r2SCAN+rVV10 run on Li2C2O2N8·4H2O (P-1, no. 2) finished: E_exf (unrelaxed layer) = 38.2 meV/Å^2, basal spacing of the crystal = 5.51 Å, distance of closest approach between atoms of different layers = 1.77 Å